CsAgPtF6 [No. 149] was studied in r²SCAN, where its volume equals 21.2 Å³/atom.
Within r2SCAN+rVV10 with HSE06 band edges, a N-for-S substitution in InSb2S4Cl [No. 12] (most favourable growth environment for this defect, position 4i, (x, y, z) = (0.4, 0, 0.98)) is found to have a formation energy with Fermi level at valence band top (charge -1) of 3.21 eV.
Within r²SCAN, LaPtTaO6 [No. 149] (temperature: 300) is found to have a lattice thermal conductivity along c at 300 K by the Boltzmann equation in r2SCAN of 3.33 W/(m K).
Hf2Zr3N4 [P-3m1] was studied in SevenNet-l3i5 (machine-learned potential), where its energy of formation equals -1.62 eV/atom.